At the PBEsol level, Ag2BaSrSb2 (P-4m2) shows a cell volume (6 atoms) of 191.0 Å³ and a volume per atom of 31.84 Å³.
According to AM05, MgZnGa (F-43m) has a unit cell volume (Z = 4) of 224.7 Å³.